Crystal; Space group; Theory; Result
Ir2Pt; I4/mmm, #139; DFT-r2SCAN; cell volume V (Z = 2) 87.55 Å³
RbNb3O6(TeO3)2; Pbcm, #57; DFT-r2SCAN; "unit cell volume 1061 Å³; number of atoms in the cell 72; volume per atom 14.73 Å³"
Al4Se5S; P1, #1; SOGGA; "unit cell volume 234.9 Å³; number of formula units Z 1"
Ga5P2As3; R3m, #160; GFN1-xTB (tight binding); "cell volume (hexagonal axes) 700.1 Å³; number of atoms in the cell 30; volume per atom 23.34 Å³"
NbPt2SSe5; P3m1, #156; r2SCAN+D3(BJ); volume of the conventional unit cell (Z = 1) 192.8 Å³
La2Sc4In3Ga3; I4/mmm, #139; SG4; "cell volume V 537.9 Å³; number of atoms in the cell 24; volume per atom 22.41 Å³"
CuZrTe2; P-3m1, #164; r2SCAN+rVV10; volume of the unit cell (Z = 1) 92.28 Å³
KSrFe4P4; Cmmm, #65; DFT-r2SCAN; "cell volume V 366.6 Å³; number of formula units Z 2"
SrAgGe; P63/mmc, #194; r2SCAN+rVV10; "unit cell volume 151.4 Å³; number of atoms in the cell 6"
CdZn2S2Te; P3m1, #156; PET-OMat-S (machine-learned potential); cell volume V (Z = 2) 300.8 Å³
MnAl2O4 spinel; -; DFT-PBE; volume of the unit cell (56 atoms) 565.0 Å³
CuZr2N3; R-3m; r2SCANh; unit cell volume (hexagonal axes, Z = 3) 237.1 Å³
MgVO3; Cmcm, #63; r2SCAN+U; "cell volume V 277.8 Å³; number of formula units Z 4"
Cr3Mn3Zn2C2; P-4m2, #115; MACE-MPA-0 (machine-learned potential); "unit cell volume 116.8 Å³; number of formula units Z 1"
WMoS3Se; P3m1; DFT (LDA); "conventional cell volume 105.4 Å³; number of formula units Z 1"
CdGeO3; R-3c, #167; SevenNet-l3i5 (machine-learned potential); volume of the unit cell (hexagonal axes, 30 atoms) 324.7 Å³
FeGa; Pm-3m, #221; DFT-PBEsol; "unit-cell volume 23.68 Å³; number of atoms in the cell 2"
RhTaO4; I41md, #109; DFT-PBEsol; "volume of the conventional unit cell (Z = 4) 266.5 Å³; volume per atom 11.11 Å³"
body-centered cubic Ag; -; PET-OMAD-S (machine-learned potential); cell volume (2 atoms) 33.43 Å³
RhCo; R-3m, #166; DFT-PBE; volume of the conventional unit cell (hexagonal axes, Z = 3) 76.80 Å³
CsRbCaFeH6; P3m1, #156; DFT-HSE06; "unit-cell volume 186.8 Å³; number of formula units Z 1"
AlB5P6; Amm2, #38; GFN1-xTB (tight binding); "volume of the conventional unit cell (Z = 2) 422.3 Å³; volume per atom 17.60 Å³"
Co3PtMn4; Im-3m, #229; DFT (LDA); volume of the conventional unit cell (Z = 2) 186.6 Å³
B2 AuZn; Pm-3m; DFT-PBEsol; volume of the conventional unit cell (Z = 1) 30.50 Å³